First-principles data

crystal & symmetry & method & result \\
\hline
Ti3PdPtIn3 & P-6 & r²SCAN & In 5s orbital occupancy per atom 1.1; occupied In 5s band center relative to the Fermi level -6.13 eV; In 5p orbital occupancy per atom 2.4; occupied In 5p band center relative to the Fermi level -3.23 eV \\
O$_{2}$PbSr & #15 & r²SCAN+rVV10 & formation energy from the elements -2.1 eV atom⁻¹ \\
Al$_{3}$MnNi$_{2}$Ti$_{3}$ & #189 & r²SCAN & mean atomic volume 14 A^3/atom \\
Na2Sc2NpS6 & C2/m & r²SCAN & formation energy from the elements -2.0 eV atom⁻¹ \\